First-principles data

Formula  Symmetry  Case  experimental value  Functional  Remark  Result
TiSn9O20  C2/m  electrons  -  HSE06+SOC  -  thermoelectric power (TEP) at 900 K with doping of 1e+18 per cubic centimetre -471 uV/K; thermoelectric power (TEP) at 900 K with doping of 1e+19 per cubic centimetre -277 uV/K; thermoelectric power (TEP) at 900 K with doping of 1e+20 per cubic centimetre -114 uV/K
Hf2 S8 Sn1 Zr1  C2/m  2D sheet, thickness 1 layer  -  DFT (LDA)  -  surface electron affinity (EA) 5.8 eV
Ni3Si on Si(001), with segregated Li  -  -  -  r2SCAN with HSE06 band edges  this method failed its lab check  n-type Schottky barrier 0.43 eV; p-type Schottky barrier 0.69 eV
Sr2GeO4  Ama2  -  -  DFT-r2SCAN  -  44 component of the elastic stiffness tensor in Voigt notation 33.0 GPa; 55 component of the elastic stiffness tensor in Voigt notation 38.9 GPa; 66 component of the elastic stiffness tensor in Voigt notation 48.6 GPa
Ni1 Si2 Sm1  Cmcm  -  -  DFT-r2SCAN  -  11 component of the elastic stiffness tensor in Voigt notation 196 GPa; 12 component of the elastic stiffness tensor in Voigt notation 92.1 GPa; 13 component of the elastic stiffness tensor in Voigt notation 66.9 GPa; 22 component of the elastic stiffness tensor in Voigt notation 206 GPa; 23 component of the elastic stiffness tensor in Voigt notation 98.9 GPa; 33 component of the elastic stiffness tensor in Voigt notation 230 GPa
Ga1 Ta1 Zr1  P4/nmm  -  -  DFT-r2SCAN  -  reflectivity for light of wavelength 450 nm 48 %; reflectivity for light of wavelength 550 nm 47 %; reflectivity for light of wavelength 633 nm 52 %; reflectivity for light of wavelength 650 nm 53 %
Na2CaP2S6·8H2O  C2/c  -  -  r2SCAN+rVV10  -  hole DOS mass mdh 6.8 m_e; valence band effective density of states Nv at 300 K 4.4e+20 per cm³; energy spacing of the two uppermost valence bands 0.00 eV
Pt6 Sb1 Ti1  P4/mmm  -  -  DFT-r2SCAN  -  average interband ε₂ between 800 and 2500 nm 32
Ca2Cu3Ge  P63/mmc  -  -  DFT-r2SCAN  -  real relative permittivity (n² − k²) at 633 nm -2.6; optical dielectric constant (imaginary part, 633 nm) 15
L12 Ni3Si  -  -  formation enthalpy -149.1 kJ/mol (298 K)  PBE0  -  formation energy per atom -0.4 eV per atom
Li3Ce2AgS6  C2/m  -  -  DFT-r2SCAN  -  E above hull 37 meV atom⁻¹; crystal binding energy relative to isolated atoms 4.35 eV per atom; crystallographic density Dx 4.10 g/cc
ordered MoSe1.5Te0.25S0.25  P1  -  -  r2SCAN+D3(BJ)  -  length of lattice vector a 6.566 Å; b lattice parameter 6.803 Å; lattice parameter c 7.387 Å; crystallographic density Dx 6.514 g/cc; average distance from each atom to its closest neighbor 2.530 Å
calcium-ferrite-type CaGa2O4  Pnma  at 300 K  -  DFT-r2SCAN  -  ω at 50% κph accumulation (100 nm grains) 116 1/cm; ω at 90% κph accumulation (100 nm grains) 266 1/cm
LiAlP2S6 in bilayer form  -  -  -  r2SCAN+rVV10  this method failed a lab check: work of separation  separation work 0.215 J m⁻²
Rh(110)/GaSb(110) interface, lattice match 2  -  -  -  r2SCAN+rVV10  this method failed a lab check: work of separation  interface separation energy 3.37 J m⁻²
Pb3ZrTi2O9  P4mm  -  -  HISS  -  theoretical band gap 3.5 eV
K2NiF4-type Ca2SiO4  I4/mmm  neutral vacant O site, Wyckoff 4c, x = 0, y = 0.5, z = 0, oxygen-rich  -  DFT-r2SCAN  -  E_f (unrelaxed) 6.51 eV; net moment change 0.0 μB
Zr3AlN  Cmcm  -  -  DFT-r2SCAN  without LO-TO splitting  top zone-centre optical mode 507 1/cm
ordered In0.8Al0.2P0.2As0.8  Cm  -  -  DFT-r2SCAN  -  theoretical Eg^dir 0.629 eV
Gd2 O5 Zr1  Cmcm  -  -  DFT-r2SCAN  -  average linear thermal expansivity at T = 300 K 4.3 ppm/K; mean CLTE, 300 K to 1000 K 5.3 ppm/K; direction-averaged linear thermal expansivity at 300 K from a full quasi-harmonic calculation 4.4 ppm/K; Gruneisen constant at 300 K 0.88; (∂P/∂T)_V at 300 K 1.8 MPa/K; zero-point volume expansion 0.51 % of volume
B1 Ir6 Ti2  P4/mmm  193Ir Mössbauer parameters  -  DFT-r2SCAN  -  average Mössbauer isomer shift (IS) referenced to iridium metal 0.18 mm/s
Ni(UO2)2(AsO4)2·12H2O  P-1  -  -  DFT-HSE06  -  magnitude of the largest Ni magnetic moment within atomic spheres 1.75 μB
Ba1 F4 Zn1  Cmc2_1  -  -  BSE on r2SCAN  -  linear dichroism in F K-edge XAS 3.27 Mb; Bethe-Salpeter exciton binding energy Eb of the first F 1s absorption peak 0.9 eV
Mg3 Rh3 Sb1  R-3m  -  -  DFT-r2SCAN  -  λ at the reflectance dip 700 nm; R at the reflectance dip 54 %
Bi2 O24 P6 V3  P1  -  -  r2SCAN+U  -  hole effective mass along a direction 3° from [111] 44 m_e
Au1 Cs1 Te3 Th1  Cmcm  -  -  r2SCAN+rVV10 shifted to the HSE06 gap  -  theoretical optical absorption onset relative to Eg 0.53 eV; direct optical absorption onset E_onset at 10 μm⁻¹ 2.66 eV; direct absorption coefficient at 589 nm 1.0 per μm; ideal solar cell efficiency for a 0.5 μm thick absorber with direct absorption only 18.6 %
AlAs0.625Sb0.375/Al0.25Ga0.75As0.375Sb0.625 heterostructure grown on InP(001)  -  -  -  HSE06+SOC  -  ΔEv (AlAs0.625Sb0.375 relative to Al0.25Ga0.75As0.375Sb0.625) -0.531 eV; theoretical Eg(AlAs0.625Sb0.375) 1.523 eV
Sr3GaPO3  P63/mmc  -  -  r2SCAN+D4  -  average volume per atom 22 Å3/atom
Ni1 O3 Se1  Pnma  ε_biax = -1.5% in the (001) plane  -  DFT-HSE06  not the ground state  electron effective mass 1.24 m_e
Pu2 Se6 Ti1 Tl3  C2/m  -  -  r2SCAN+rVV10  -  E above hull 30 meV atom⁻¹; crystal binding energy relative to isolated atoms 4.21 eV per atom; crystallographic density Dx 8.08 g/cc
Ba3Zn3Al  Cmcm  -  -  DFT-r2SCAN  -  volume-normalised absorption cross-section of a small spherical particle in water over 400–700 nm 26 μm²/μm³; volume-normalised absorption cross-section of a small spherical particle in water over 700–1350 nm 5.4 μm²/μm³
Cd3 Pt1  I4/mmm  -  -  r2SCAN+SOC  -  formation energy per atom -0.2 eV per atom